BeGeLi2Se4 in I-4
functional: r²SCAN
B0: 42 GPa

SbTa2Te6Ti in Fmm2
functional: r²SCAN+rVV10
B0: 98 GPa

C6HfNb2Ta6 in Immm
functional: PET-MAD-S 1.6 (machine-learned potential)
B0: 213 GPa

Ba2Mg(BO3)2 in R-3m
functional: r²SCAN
B0: 99 GPa

IrNb2Ti3 in R-3m
functional: HSE06
B0: 183 GPa

FeMnNb2 in Fm-3m
functional: r²SCAN
B0: 209 GPa

Mn5Ta4W in P4/mmm
functional: r²SCAN
B0: 265 GPa

Bi3NaS5 in P-1
functional: r²SCAN+rVV10
B0: 39 GPa

FeCo4Mn in P3m1
functional: SevenNet-l3i5 (machine-learned potential)
B0: 151 GPa

CsK2 in P63/mmc
functional: r²SCAN
B0: 3 GPa

CoCu2Ni in R3m
functional: r²SCAN
B0: 187 GPa

NiVZn in Pmmn
functional: r²SCAN
B0: 159 GPa

Ga2HgPo4 in I-42m
functional: PBEsol
B0: 33 GPa

BaCe2O4 in Pnma
functional: r²SCAN
B0: 95 GPa

Ge2Y in Cmmm
functional: r²SCAN
B0: 76 GPa

YIrAl in Pnma
functional: r²SCAN
B0: 130 GPa

Al2InP2Sb in P3m1
functional: PBEsol
B0: 62 GPa

Ag7Tl in Fm-3m
functional: HSE06
B0: 81 GPa

AlGeRu2 in P4/mmm
functional: r²SCAN
B0: 235 GPa

Cs4PdP2S8 in P-1
functional: r²SCAN+rVV10
B0: 16 GPa

Co3Li4Ni5O16 in Cm
functional: r²SCAN+U
B0: 157 GPa

CrHf6Si2 in P-62m
functional: r²SCAN
B0: 123 GPa

Lu2NiSn6 in Cmmm
functional: r²SCAN
B0: 71 GPa

N5ScZr4 in I4/m
functional: r²SCAN
B0: 255 GPa

LaPd2RhSn3Y2 in Amm2
functional: MACE-MPA-0 (machine-learned potential)
B0: 88 GPa

ScSn2 in I41/amd
functional: r²SCAN
B0: 69 GPa

In2Pd3Sr2 in C2/m
functional: r²SCAN
B0: 61 GPa

sodium zinc antimonide in P4/nmm
functional: r²SCAN
B0: 34 GPa

BaSc3(BO3)4 in R32
functional: r²SCAN
B0: 133 GPa

Hf4LiRu5 in P4/mmm
functional: PBEsol
B0: 187 GPa

IPtSr2 in P21/m
functional: PET-OMat-S (machine-learned potential)
B0: 28 GPa

Se8TeW3 in R-3m
functional: rVV10
B0: 34 GPa